{"compound": "molybdenum monophosphide (MoP)", "space_group": "P63/mmc, hexagonal", "method": "DFT-r2SCAN", "lowest optical phonon at the zone centre (negative if imaginary) [cm⁻¹]": 169.7, "mean linear thermal expansion coefficient at 300 K [10⁻⁶/K]": 7.247, "thermal expansion coefficient across the c axis at 300 K [10⁻⁶/K]": 8.349, "thermal expansion coefficient along the c axis at 300 K [10⁻⁶/K]": 5.042, "mean Grüneisen parameter at 300 K": 1.920, "heat capacity at constant pressure at 300 K [J/(mol K)]": 44.26}